Formula & Space group & Theory & Result \\
\hline
Rb6AlP3 & P21/m & r2SCAN+rVV10 & electrons per atom (filled shells, Rb 4p) 6.0; band centre from the valence band top (filled shells, Rb 4p) -12.40 eV; electrons per atom (filled shells, Al 3p) 2.0; electrons per atom (filled shells, P 3p) 4.6; band centre from the valence band top (filled shells, P 3p) -1.08 eV \\
Pd9GaSb2 & P4/mmm & r2SCAN & electrons per atom (filled shells, Sb 5s) 1.6; band centre from the Fermi level (filled shells, Sb 5s) -10.14 eV; electrons per atom (filled shells, Sb 5p) 3.0; band centre from the Fermi level (filled shells, Sb 5p) -5.18 eV \\
hexagonal ScAlCO & No. 186 & r2SCAN & electrons per atom (filled shells, O 2p) 5.1; band centre from the valence band top (filled shells, O 2p) -4.95 eV \\
hexagonal KZnSb & No. 187 & r2SCAN+rVV10 & electrons per atom (filled shells, Sb 5p) 4.6; band centre from the valence band top (filled shells, Sb 5p) -1.98 eV \\
trigonal AcMnAsO$_{6}$ & No. 149 & r2SCAN+U & electrons per atom (filled shells, Mn 3d) 4.8; band centre from the valence band top (filled shells, Mn 3d) -3.36 eV; electrons per atom (filled shells, Ac 6d) 0.9; band centre from the valence band top (filled shells, Ac 6d) -2.78 eV; electrons per atom (filled shells, Ac 5f) 0.4; band centre from the valence band top (filled shells, Ac 5f) -2.10 eV \\
hexagonal MnTi$_{3}$O$_{8}$ & No. 186 & r2SCAN+U & electrons per atom (filled shells, Mn 3d) 4.8; band centre from the valence band top (filled shells, Mn 3d) -3.58 eV; electrons per atom (filled shells, Ti 3d) 1.9; band centre from the valence band top (filled shells, Ti 3d) -3.15 eV; electrons per atom (filled shells, O 2p) 4.9; band centre from the valence band top (filled shells, O 2p) -2.42 eV \\
monoclinic MgAlO(PO$_{4}$) & No. 14 & r2SCAN & electrons per atom (filled shells, Al 3p) 0.7; band centre from the valence band top (filled shells, Al 3p) -3.59 eV; electrons per atom (filled shells, P 3p) 1.0; band centre from the valence band top (filled shells, P 3p) -5.08 eV; electrons per atom (filled shells, O 2p) 5.2; band centre from the valence band top (filled shells, O 2p) -2.50 eV \\
rhombohedral Pa$_{4}$VO$_{10}$ & No. 166 & r2SCAN & electrons per atom (filled shells, O 2p) 4.6; band centre from the Fermi level (filled shells, O 2p) -6.03 eV \\
tetragonal La$_{2}$Ag$_{4}$Zn$_{3}$Al & No. 115 & r2SCAN & electrons per atom (filled shells, Zn 3d) 10; band centre from the Fermi level (filled shells, Zn 3d) -7.42 eV; electrons per atom (filled shells, Al 3p) 2.7; band centre from the Fermi level (filled shells, Al 3p) -2.38 eV \\
rhombohedral Sc$_{4}$TiTa$_{3}$N$_{8}$ & No. 166 & r2SCAN & electrons per atom (filled shells, Sc 3d) 1.6; band centre from the Fermi level (filled shells, Sc 3d) -4.40 eV; electrons per atom (filled shells, Ti 3d) 2.5; band centre from the Fermi level (filled shells, Ti 3d) -3.61 eV; electrons per atom (filled shells, Ta 5d) 3.1; band centre from the Fermi level (filled shells, Ta 5d) -4.70 eV \\
monoclinic CsRbNiI$_{4}$ & No. 11 & r2SCAN+U+rVV10 & electrons per atom (filled shells, Cs 5p) 6.0; band centre from the valence band top (filled shells, Cs 5p) -7.36 eV; electrons per atom (filled shells, Rb 4p) 6.0; band centre from the valence band top (filled shells, Rb 4p) -9.85 eV; electrons per atom (filled shells, Ni 3d) 8.4; band centre from the valence band top (filled shells, Ni 3d) -3.73 eV \\
orthorhombic Cs$_{4}$Ta$_{2}$S$_{11}$ & No. 29 & r2SCAN+rVV10 & electrons per atom (filled shells, Cs 5p) 6.0; band centre from the valence band top (filled shells, Cs 5p) -7.87 eV; electrons per atom (filled shells, Ta 5d) 3.7; electrons per atom (filled shells, S 3p) 4.5; band centre from the valence band top (filled shells, S 3p) -2.62 eV \\
tetragonal YPd$_{9}$Ag$_{2}$ & No. 123 & r2SCAN & electrons per atom (filled shells, Y 4d) 1.9; band centre from the Fermi level (filled shells, Y 4d) -2.82 eV; electrons per atom (filled shells, Pd 4d) 9.4; band centre from the Fermi level (filled shells, Pd 4d) -2.34 eV; electrons per atom (filled shells, Ag 4d) 9.8; band centre from the Fermi level (filled shells, Ag 4d) -4.26 eV \\
hexagonal La$_{6}$NiGe$_{2}$ & No. 189 & r2SCAN & electrons per atom (filled shells, Ge 4s) 1.4; band centre from the Fermi level (filled shells, Ge 4s) -7.96 eV; electrons per atom (filled shells, Ge 4p) 2.9; band centre from the Fermi level (filled shells, Ge 4p) -1.83 eV \\
monoclinic Fr$_{2}$GeSe$_{4}$ & No. 12 & r2SCAN+rVV10 & electrons per atom (filled shells, Ge 4s) 1.3; band centre from the valence band top (filled shells, Ge 4s) -9.35 eV; electrons per atom (filled shells, Ge 4p) 2.3; electrons per atom (filled shells, Se 4p) 4.6; band centre from the valence band top (filled shells, Se 4p) -1.89 eV \\
orthorhombic Sr$_{2}$Au$_{3}$Al$_{5}$ & No. 72 & r2SCAN & electrons per atom (filled shells, Au 5d) 9.6; band centre from the Fermi level (filled shells, Au 5d) -5.40 eV; electrons per atom (filled shells, Al 3p) 2.5; band centre from the Fermi level (filled shells, Al 3p) -2.90 eV \\
rhombohedral CrRh$_{4}$Ga$_{3}$ & No. 166 & r2SCAN & electrons per atom (filled shells, Cr 3d) 4.8; band centre from the Fermi level (filled shells, Cr 3d) -2.11 eV; electrons per atom (filled shells, Rh 4d) 8.4; band centre from the Fermi level (filled shells, Rh 4d) -3.01 eV; electrons per atom (filled shells, Ga 4s) 1.0; band centre from the Fermi level (filled shells, Ga 4s) -7.84 eV \\
tetragonal Sr$_{2}$CaAu$_{2}$ & No. 127 & r2SCAN & electrons per atom (filled shells, Au 5d) 9.9; band centre from the Fermi level (filled shells, Au 5d) -4.71 eV \\
monoclinic KIn$_{5}$Br$_{6}$ & No. 12 & r2SCAN+rVV10 & electrons per atom (filled shells, K 3p) 6.0; band centre from the valence band top (filled shells, K 3p) -13.53 eV; electrons per atom (filled shells, In 5s) 1.9; band centre from the valence band top (filled shells, In 5s) -2.95 eV; electrons per atom (filled shells, In 5p) 0.8; electrons per atom (filled shells, Br 4p) 5.4 \\
BeAs2 & C2/c & r2SCAN & electrons per atom (filled shells, As 4s) 1.4; band centre from the valence band top (filled shells, As 4s) -11.34 eV; electrons per atom (filled shells, As 4p) 3.3; band centre from the valence band top (filled shells, As 4p) -3.54 eV \\
Na3Ni3AsO8 & P-1 & r2SCAN+U & electrons per atom (filled shells, O 2p) 5.1; band centre from the valence band top (filled shells, O 2p) -3.47 eV \\
Ti4Zn3Ga & Pmmm & r2SCAN & electrons per atom (filled shells, Ti 3d) 3.1; band centre from the Fermi level (filled shells, Ti 3d) -1.60 eV; electrons per atom (filled shells, Zn 3d) 9.9; band centre from the Fermi level (filled shells, Zn 3d) -7.31 eV; electrons per atom (filled shells, Ga 4s) 1.3; band centre from the Fermi level (filled shells, Ga 4s) -6.97 eV \\
tetragonal Y$_{2}$Pt$_{3}$ZnSn$_{4}$ & No. 115 & r2SCAN & electrons per atom (filled shells, Sn 5s) 1.4; band centre from the Fermi level (filled shells, Sn 5s) -8.23 eV; electrons per atom (filled shells, Sn 5p) 3.0; band centre from the Fermi level (filled shells, Sn 5p) -3.60 eV \\
rhombohedral LaGaO$_{3}$ & - & r2SCAN & electrons per atom (filled shells, La 5d) 1.1; band centre from the valence band top (filled shells, La 5d) -2.22 eV; electrons per atom (filled shells, La 4f) 0.2; band centre from the valence band top (filled shells, La 4f) -1.47 eV; electrons per atom (filled shells, Ga 4s) 0.5; band centre from the valence band top (filled shells, Ga 4s) -5.80 eV \\
InTa3O9 & P21/m & r2SCAN & electrons per atom (filled shells, In 5s) 0.5; band centre from the valence band top (filled shells, In 5s) -4.92 eV; electrons per atom (filled shells, In 5p) 0.7; band centre from the valence band top (filled shells, In 5p) -3.46 eV; electrons per atom (filled shells, Ta 5d) 2.3; band centre from the valence band top (filled shells, Ta 5d) -3.58 eV \\
triclinic La$_{3}$IrGa & No. 2 & r2SCAN & electrons per atom (filled shells, La 5d) 2.1; band centre from the Fermi level (filled shells, La 5d) -1.85 eV; electrons per atom (filled shells, La 4f) 0.2; band centre from the Fermi level (filled shells, La 4f) -1.72 eV; electrons per atom (filled shells, Ir 5d) 7.9; band centre from the Fermi level (filled shells, Ir 5d) -2.82 eV \\
monoclinic Nd$_{2}$V$_{2}$O$_{4}$(SeO$_{3}$)$_{4}$·H$_{2}$O & No. 15 & r2SCAN & electrons per atom (filled shells, Nd 5d) 1.1; band centre from the valence band top (filled shells, Nd 5d) -3.15 eV; electrons per atom (filled shells, V 3d) 2.9; band centre from the valence band top (filled shells, V 3d) -3.34 eV; electrons per atom (filled shells, H 1s) 0.3; band centre from the valence band top (filled shells, H 1s) -6.89 eV \\
rhombohedral Ca$_{2}$TeI$_{2}$ & No. 166 & r2SCAN+rVV10 & electrons per atom (filled shells, Te 5s) 1.8; band centre from the valence band top (filled shells, Te 5s) -9.70 eV; electrons per atom (filled shells, Te 5p) 5.4; band centre from the valence band top (filled shells, Te 5p) -1.22 eV; electrons per atom (filled shells, I 5p) 5.7; band centre from the valence band top (filled shells, I 5p) -1.78 eV \\
NaAsS2 & P21/c & r2SCAN & electrons per atom (filled shells, As 4s) 1.8; band centre from the valence band top (filled shells, As 4s) -10.15 eV; electrons per atom (filled shells, As 4p) 2.8; electrons per atom (filled shells, S 3p) 4.7; band centre from the valence band top (filled shells, S 3p) -2.05 eV \\
tetragonal Ca$_{4}$La$_{2}$As$_{3}$O$_{2}$ & No. 139 & r2SCAN & electrons per atom (filled shells, La 5d) 1.9; band centre from the Fermi level (filled shells, La 5d) -3.02 eV; electrons per atom (filled shells, La 4f) 0.2; band centre from the Fermi level (filled shells, La 4f) -2.95 eV; electrons per atom (filled shells, As 4s) 1.7; band centre from the Fermi level (filled shells, As 4s) -10.90 eV \\
cubic BaSrHfZrO$_{6}$ & No. 216 & r2SCAN & electrons per atom (filled shells, O 2p) 5.1; band centre from the valence band top (filled shells, O 2p) -1.77 eV \\
orthorhombic K$_{2}$CaCdBi$_{2}$ & No. 72 & r2SCAN+rVV10 & electrons per atom (filled shells, Bi 6p) 4.7; band centre from the valence band top (filled shells, Bi 6p) -1.02 eV \\